r2SCAN predicts that Zr3TaN4 (space group Pm-3m) has a net moment per formula unit of 0.00 μB.
r²SCAN+rVV10 gives Cl6 K1 Li1 Mn1 (space group P312) (remark: another spin order may be lower) a net moment per formula unit of 3.00 μB.
PBEsol gives Ir2 Mn2 Ni5 (space group C2/m) (remark: another spin order may be lower) a total magnetic moment per formula unit of 5.61 μB.
PBE+U predicts that Ca1 Co1 F6 Mg1 (space group P-31c) has a net moment of 3.00 μB/formula unit.
HSEsol gives Hg1 Mg1 Te2 (space group I-42d) a magnetic moment per formula unit of 0.00 μB.
PBEsol gives CrRuFeGa (space group F-43m) (remark: another spin order may be lower) a net moment per formula unit of 1.05 μB.
LDA predicts that Cl2 Cr1 Ga1 S2 (space group Pmm2) (remark: another spin order may be lower) has a magnetic moment of 3.0 μB per formula unit.
r2SCAN predicts that Pd2 Se3 Tl1 (space group P-3m1) has a total magnetic moment of 0.00 μB/formula unit.